Computed values

SrWO3 (space group Pm-3m)
functional: PBEsol
unit cell volume: 62.69 Å³
number of atoms in the cell: 5

NbRhGe (space group F-43m)
functional: SevenNet-l3i5+D3(BJ) (machine-learned potential)
unit cell volume: 209.4 Å³
number of atoms in the cell: 12

orthorhombic CuVO3 (copper vanadium oxide) (space group Pnma, #62)
functional: r2SCAN+U
unit cell volume (20 atoms): 253.2 Å³
volume per atom: 12.66 Å³

cubic Fe7InC2 (iron indium carbide) (space group Fm-3m, #225)
functional: r²SCAN
unit cell volume (40 atoms): 463.4 Å³
volume per atom: 11.58 Å³